{"formula": "fergusonite LuNbO4", "case": "Nb antisite on the Lu site (Nb_{Lu})", "xc": "r2SCAN with HSE06 band edges", "remark": "further charges may be stable", "unpaired electron count at charge +2": 0.00, "unpaired electron count at charge +1": 1, "unpaired electron count at charge 0": 2}
{"formula": "Al2BiSb", "sg": "I-42d", "case": "Bi self-interstitial (Bi_{i})", "xc": "r2SCAN+rVV10 with HSE06 band edges", "remark": "further charges may be stable", "unpaired electron count at charge +3": 0.00, "unpaired electron count at charge +2": 1, "unpaired electron count at charge +1": 0.00, "unpaired electron count at charge 0": 1, "unpaired electron count at charge -1": 0.00}
{"formula": "Ag2Cd3P10", "sg": "R3m", "case": "Se on P's site, site 9b at 0.18 0.82 0.24", "xc": "r2SCAN with HSE06 band edges", "unpaired electron count at charge +1": 0.00, "unpaired electron count at charge 0": 1, "unpaired electron count at charge -1": 0.00}
{"formula": "As2O6Sr", "sg": "P-31m", "case": "O self-interstitial (O_{i})", "xc": "r2SCAN with HSE06 band edges", "unpaired electron count at charge +2": 2, "unpaired electron count at charge +1": 1, "unpaired electron count at charge 0": 0.00, "unpaired electron count at charge -2": 0.00}
{"formula": "MgGeTeO6", "sg": "P-31c", "case": "Sb on Ge's site", "xc": "r2SCAN with HSE06 band edges", "remark": "further charges may be stable", "unpaired electron count at charge +1": 0.00, "unpaired electron count at charge 0": 1}
{"formula": "Al4Se7Sn", "sg": "Pc", "case": "N dopant on a Se site (N_{Se}), 2a (0.21, 0.24, 0.93)", "xc": "r2SCAN+rVV10 with HSE06 band edges", "remark": "further charges may be stable", "unpaired electron count at charge 0": 1, "unpaired electron count at charge -1": 0.00}
{"formula": "Er3K4O8Sc", "sg": "R-3m", "case": "Cr dopant on a Sc site (Cr_{Sc})", "xc": "r2SCAN with HSE06 band edges", "unpaired electron count at charge +3": 0.00, "unpaired electron count at charge +2": 1, "unpaired electron count at charge +1": 2, "unpaired electron count at charge 0": 3, "unpaired electron count at charge -1": 4, "unpaired electron count at charge -2": 5}
{"formula": "HfO2", "sg": "Pca21", "case": "W dopant on a Hf site (W_{Hf})", "xc": "r2SCAN with HSE06 band edges", "remark": "further charges may be stable", "unpaired electron count at charge -4": 0.00}
{"formula": "HLiO3PTl", "sg": "C2", "case": "missing Li atom (V_{Li})", "xc": "r2SCAN+rVV10 with HSE06 band edges", "remark": "further charges may be stable", "unpaired electron count at charge 0": 1, "unpaired electron count at charge -1": 0.00, "unpaired electron count at charge -2": 1}
{"formula": "GeTe4Zr", "sg": "Cmc21", "case": "missing Ge atom (V_{Ge})", "xc": "r2SCAN+rVV10 with HSE06 band edges", "unpaired electron count at charge 0": 0.00, "unpaired electron count at charge -1": 1, "unpaired electron count at charge -2": 0.00}
{"formula": "BO9Tb3W", "sg": "P63", "case": "W self-interstitial (W_{i})", "xc": "r2SCAN with HSE06 band edges", "remark": "further charges may be stable", "unpaired electron count at charge +6": 0.00, "unpaired electron count at charge +5": 1, "unpaired electron count at charge +4": 0.00, "unpaired electron count at charge +3": 1, "unpaired electron count at charge +1": 1}
{"formula": "KP3Si2", "sg": "C2/c", "case": "Al dopant on a Si site (Al_{Si}), 8f site at (0.25, 0.19, 0.75)", "xc": "r2SCAN with HSE06 band edges", "unpaired electron count at charge 0": 1, "unpaired electron count at charge -1": 0.00}
{"formula": "BaGe4O9", "sg": "P321", "case": "La dopant on a Ba site (La_{Ba})", "xc": "r2SCAN with HSE06 band edges", "remark": "further charges may be stable; The perfect crystal gains by a distortion that a defect or a carrier set off in another calculation, so it is probably unstable at 0 K, and these numbers are for the undistorted form", "unpaired electron count at charge +1": 0.00, "unpaired electron count at charge 0": 1}
{"formula": "N4WZn3", "sg": "Pmn21", "case": "missing W atom (V_{W})", "xc": "r2SCAN with HSE06 band edges", "remark": "further charges may be stable", "unpaired electron count at charge +4": 0.00, "unpaired electron count at charge +2": 0.00, "unpaired electron count at charge 0": 0.00, "unpaired electron count at charge -1": 1, "unpaired electron count at charge -2": 0.00, "unpaired electron count at charge -3": 1}
{"formula": "titanite-type CaGe2O5", "sg": "C2/c", "case": "Ge vacancy, site 4e at 0 0.69 0.25", "xc": "r2SCAN with HSE06 band edges", "unpaired electron count at charge -4": 0.00}